{"formula": "TaIr3 on CdTe(001)", "xc": "DFT (r2SCAN)", "specific interfacial energy [J/m²]": 1.62}
{"formula": "InAlAs2 (110)–Lu interface", "xc": "DFT (r2SCAN)", "specific interfacial energy [J/m²]": -2.49}
{"formula": "Si (111)–Sc3CoC4 interface", "xc": "DFT (r2SCAN)", "specific interfacial energy [J/m²]": 0.37}
{"formula": "Au2Ga on ZnO(10-10)", "xc": "DFT (r2SCAN)", "specific interfacial energy [J/m²]": 0.49}
{"formula": "GaAs (100)–Sc3Si5 interface", "xc": "DFT (r2SCAN)", "specific interfacial energy [J/m²]": 0.33}
{"formula": "6H-SiC (0001)–NbAl3 interface", "xc": "DFT (r2SCAN)", "specific interfacial energy [J/m²]": 1.77}
{"formula": "Yb on AlGaSb2(110)", "xc": "DFT (r2SCAN)", "specific interfacial energy [J/m²]": -2.34}
{"formula": "InAs (100)–Y3Si5 interface", "xc": "DFT (r2SCAN)", "specific interfacial energy [J/m²]": 0.518}